crystal & space group & theory & result \\
\hline
ZrRuZn4 & Cmcm & r²SCAN & ΔH$_f$ -0.13 eV atom⁻¹ \\
Cu/BP(110) interface & - & r²SCAN & interfacial energy 1.85 J/m^2 \\